{"compound": "Na2LiSrBr5", "space_group": "Cmc21", "method": "r2SCAN+rVV10", "nearest-neighbour Li–Br distance [angstrom]": 2.42, "nearest-neighbour Na–Br distance [angstrom]": 2.89, "nearest-neighbour Sr–Br distance [angstrom]": 3.01}
{"compound": "SrBeAs2", "space_group": "No. 42", "method": "r2SCAN meta-GGA", "nearest-neighbour Be–As distance [angstrom]": 2.36, "first-neighbor distance r(As–As) [angstrom]": 2.47, "nearest-neighbour Sr–As distance [angstrom]": 3.15}
{"compound": "KTl2PaI8", "space_group": "P2/m", "method": "r2SCAN+rVV10", "nearest-neighbour Pa–I distance [angstrom]": 2.93, "nearest-neighbour Tl–I distance [angstrom]": 3.21, "nearest-neighbour K–I distance [angstrom]": 3.38}
{"compound": "Ac(OH)S", "space_group": "No. 156", "method": "r2SCAN meta-GGA", "nearest-neighbour O–H distance [angstrom]": 0.97, "nearest-neighbour Ac–O distance [angstrom]": 2.52, "nearest-neighbour H–S distance [angstrom]": 2.71}
{"compound": "γ-trizinc diphosphate", "method": "r2SCAN meta-GGA", "nearest-neighbour P–O distance [angstrom]": 1.53, "nearest-neighbour Zn–O distance [angstrom]": 1.93}
{"compound": "Ca6In5N", "space_group": "R-3c", "method": "r2SCAN meta-GGA", "nearest-neighbour Ca–N distance [angstrom]": 2.48, "first-neighbor distance r(In–In) [angstrom]": 3.02}
{"compound": "CuNb3O8", "space_group": "No. 14", "method": "r2SCAN meta-GGA", "nearest-neighbour Nb–O distance [angstrom]": 1.84, "nearest-neighbour Cu–O distance [angstrom]": 2.08}
{"compound": "TlPuSbO6", "space_group": "No. 8", "method": "r2SCAN meta-GGA", "nearest-neighbour Pu–O distance [angstrom]": 1.90, "nearest-neighbour Sb–O distance [angstrom]": 1.94, "nearest-neighbour Tl–O distance [angstrom]": 2.82}
{"compound": "Bi3ScO7", "space_group": "No. 20", "method": "r2SCAN meta-GGA", "nearest-neighbour Sc–O distance [angstrom]": 2.10, "nearest-neighbour Bi–O distance [angstrom]": 2.15}
{"compound": "Y3Bi2P", "space_group": "No. 164", "method": "r2SCAN+rVV10", "nearest-neighbour Y–P distance [angstrom]": 2.89, "nearest-neighbour Y–Bi distance [angstrom]": 3.10}
{"compound": "Sc3CoNi", "space_group": "No. 59", "method": "r2SCAN meta-GGA", "nearest-neighbour Co–Ni distance [angstrom]": 2.31, "nearest-neighbour Sc–Ni distance [angstrom]": 2.61}
{"compound": "RbHg2S2Br", "space_group": "P21/m", "method": "r2SCAN+rVV10", "nearest-neighbour Hg–S distance [angstrom]": 2.35, "nearest-neighbour Rb–S distance [angstrom]": 3.31, "nearest-neighbour Rb–Br distance [angstrom]": 3.36}
{"compound": "YMg2Ga2", "space_group": "No. 139", "method": "r2SCAN meta-GGA", "first-neighbor distance r(Ga–Ga) [angstrom]": 2.40, "nearest-neighbour Mg–Ga distance [angstrom]": 2.74, "nearest-neighbour Y–Ga distance [angstrom]": 3.24}
{"compound": "ZnIn2Ga8", "space_group": "No. 123", "method": "r2SCAN meta-GGA", "nearest-neighbour Zn–Ga distance [angstrom]": 2.61, "first-neighbor distance r(Ga–Ga) [angstrom]": 2.74, "nearest-neighbour In–Ga distance [angstrom]": 3.00}
{"compound": "Sc2FeRh5B2", "space_group": "No. 127", "method": "r2SCAN meta-GGA", "nearest-neighbour Rh–B distance [angstrom]": 2.18, "nearest-neighbour Fe–Rh distance [angstrom]": 2.60, "nearest-neighbour Sc–B distance [angstrom]": 2.63}
{"compound": "La2Ga2Sn", "space_group": "No. 63", "method": "r2SCAN meta-GGA", "first-neighbor distance r(Ga–Ga) [angstrom]": 2.45, "nearest-neighbour Ga–Sn distance [angstrom]": 2.73, "nearest-neighbour La–Sn distance [angstrom]": 3.28, "nearest-neighbour La–Ga distance [angstrom]": 3.30}
{"compound": "Mg3ZnGa3", "space_group": "No. 12", "method": "r2SCAN meta-GGA", "nearest-neighbour Zn–Ga distance [angstrom]": 2.48, "first-neighbor distance r(Ga–Ga) [angstrom]": 2.52, "nearest-neighbour Mg–Ga distance [angstrom]": 2.75, "nearest-neighbour Mg–Zn distance [angstrom]": 2.85}
{"compound": "HfNiRhPd", "space_group": "No. 47", "method": "r2SCAN meta-GGA", "nearest-neighbour Hf–Rh distance [angstrom]": 2.70, "nearest-neighbour Ni–Pd distance [angstrom]": 2.70}
{"compound": "CaLa2Ni2Pt7", "space_group": "No. 166", "method": "r2SCAN meta-GGA", "nearest-neighbour Ni–Pt distance [angstrom]": 2.53, "first-neighbor distance r(Pt–Pt) [angstrom]": 2.70, "nearest-neighbour La–Pt distance [angstrom]": 3.12, "nearest-neighbour Ca–Ni distance [angstrom]": 3.13}
{"compound": "C12H15ClN2O2S", "space_group": "No. 2", "method": "r2SCAN+rVV10", "nearest-neighbour H–N distance [angstrom]": 1.04, "nearest-neighbour C–H distance [angstrom]": 1.08, "nearest-neighbour C–O distance [angstrom]": 1.26, "nearest-neighbour C–N distance [angstrom]": 1.31, "first-neighbor distance r(C–C) [angstrom]": 1.38, "nearest-neighbour C–Cl distance [angstrom]": 1.75}
{"compound": "CsNa2As", "space_group": "Pmmn", "method": "r2SCAN+rVV10", "nearest-neighbour Na–As distance [angstrom]": 2.97, "nearest-neighbour Cs–Na distance [angstrom]": 3.80}
{"compound": "CsBaAs3", "space_group": "C2/m", "method": "r2SCAN+rVV10", "first-neighbor distance r(As–As) [angstrom]": 2.47, "nearest-neighbour Ba–As distance [angstrom]": 3.23, "nearest-neighbour Cs–As distance [angstrom]": 3.53}
{"compound": "Mg5InGa", "space_group": "P4/mmm", "method": "r2SCAN meta-GGA", "nearest-neighbour Mg–Ga distance [angstrom]": 2.77, "first-neighbor distance r(Mg–Mg) [angstrom]": 3.16, "nearest-neighbour Mg–In distance [angstrom]": 3.18}
{"compound": "ZrPtZn2", "space_group": "No. 216", "method": "r2SCAN meta-GGA", "nearest-neighbour Pt–Zn distance [angstrom]": 2.76, "nearest-neighbour Zr–Pt distance [angstrom]": 2.76, "nearest-neighbour Zr–Zn distance [angstrom]": 2.76}